First-principles data

Within r2SCAN meta-GGA, tetragonal MnPt3 [I4/mmm, #139] is found to have a formation enthalpy of -0.44 eV/atom.
Within rSCAN, tetragonal NbSiSe [P4/nmm, #129] (remark: doubtful: it includes the strain energy of another functional's geometry) is found to have a formation enthalpy of -0.75 eV/atom.